BaSr$_2$Te$_3$ [P-3m1] | r²SCAN+rVV10 | mean on site force constant (Ba) 65 N/m | mean on site force constant (Sr) 61 N/m | mean on site force constant (Te) 62 N/m
C12A7 electride (Ca$_6$Al$_7$O$_{16}$) | r2SCAN | mean on site force constant (Ca) 114 N/m | mean on site force constant (Al) 458 N/m | mean on site force constant (O) 252 N/m
cristobalite-type BAsO$_4$ | r2SCAN | mean on site force constant (B) 474 N/m | mean on site force constant (As) 820 N/m | mean on site force constant (O) 366 N/m
monoclinic FeU2S5 [No. 15] | r2SCAN | mean on site force constant (Fe) 67 N/m | mean on site force constant (U) 147 N/m | mean on site force constant (S) 108 N/m
ε-Mg$_2$(PO$_4$)(OH) | r2SCAN | mean on site force constant (Mg) 179 N/m | mean on site force constant (H) 284 N/m | mean on site force constant (P) 1058 N/m | mean on site force constant (O) 367 N/m
CsClO$_3$ [R3m] | r2SCAN | mean on site force constant (Cs) 30 N/m | mean on site force constant (Cl) 799 N/m | mean on site force constant (O) 264 N/m
ScCoC$_2$ [P4/nmm] | r2SCAN | mean on site force constant (Sc) 178 N/m | mean on site force constant (Co) 280 N/m | mean on site force constant (C) 293 N/m
AgScSeS [R3m] | r2SCAN | mean on site force constant (Ag) 44 N/m | mean on site force constant (Sc) 117 N/m | mean on site force constant (Se) 105 N/m | mean on site force constant (S) 122 N/m
Gd$_2$Mo$_3$O$_{12}$ [Pba2] | r2SCAN | mean on site force constant (Gd) 201 N/m | mean on site force constant (Mo) 986 N/m | mean on site force constant (O) 256 N/m
MgAuF$_5$ [P-1] | r2SCAN | mean on site force constant (Mg) 183 N/m | mean on site force constant (Au) 579 N/m | mean on site force constant (F) 153 N/m
Bi$_2$O$_2$Te [I4/mmm] | r2SCAN | mean on site force constant (Bi) 111 N/m | mean on site force constant (O) 107 N/m | mean on site force constant (Te) 52 N/m
FeVF$_6$ [R-3] | r²SCAN+U | mean on site force constant (Fe) 303 N/m | mean on site force constant (V) 389 N/m | mean on site force constant (F) 124 N/m
Sr$_4$Cu$_2$Fe$_3$O$_8$Se$_2$ [I4/mmm] | r2SCAN | mean on site force constant (Sr) 106 N/m | mean on site force constant (Cu) 54 N/m | mean on site force constant (Fe) 260 N/m | mean on site force constant (O) 149 N/m | mean on site force constant (Se) 105 N/m
CsSnF3 [Pnma] | r2SCAN | mean on site force constant (Cs) 34 N/m | mean on site force constant (Sn) 205 N/m | mean on site force constant (F) 73 N/m
PrGaO$_3$ [Pnma] | r2SCAN | mean on site force constant (Pr) 208 N/m | mean on site force constant (Ga) 276 N/m | mean on site force constant (O) 182 N/m
SrMg$_2$V$_2$O$_8$ [I4$_1$cd] | r2SCAN | mean on site force constant (Sr) 70 N/m | mean on site force constant (Mg) 165 N/m | mean on site force constant (V) 814 N/m | mean on site force constant (O) 249 N/m
Pb$_2$O$_3$ [Cmcm] | r²SCAN+rVV10 | mean on site force constant (Pb) 199 N/m | mean on site force constant (O) 126 N/m
SrPtIn2 [Cmcm] | r2SCAN | mean on site force constant (Sr) 65 N/m | mean on site force constant (Pt) 97 N/m | mean on site force constant (In) 85 N/m
ZnScCrS4 [Imma] | r2SCAN | mean on site force constant (Zn) 97 N/m | mean on site force constant (Sc) 154 N/m | mean on site force constant (Cr) 169 N/m | mean on site force constant (S) 142 N/m
Bi$_2$GeO$_5$ [Cmc2$_1$] | r2SCAN | mean on site force constant (Bi) 197 N/m | mean on site force constant (Ge) 546 N/m | mean on site force constant (O) 197 N/m
Cu$_2$InAlSe$_2$S$_2$ [C2] | r2SCAN | mean on site force constant (Cu) 57 N/m | mean on site force constant (In) 148 N/m | mean on site force constant (Al) 177 N/m | mean on site force constant (Se) 145 N/m | mean on site force constant (S) 150 N/m
Y$_2$AlVO$_6$ [P2$_1$/c] | r²SCAN+U | mean on site force constant (Y) 225 N/m | mean on site force constant (Al) 299 N/m | mean on site force constant (V) 354 N/m | mean on site force constant (O) 207 N/m
fluorite-type HgF$_2$ | r2SCAN | mean on site force constant (Hg) 121 N/m | mean on site force constant (F) 69 N/m
MnV$_2$Se$_2$S$_2$ [C2/m] | r2SCAN | mean on site force constant (Mn) 63 N/m | mean on site force constant (V) 156 N/m | mean on site force constant (Se) 143 N/m | mean on site force constant (S) 115 N/m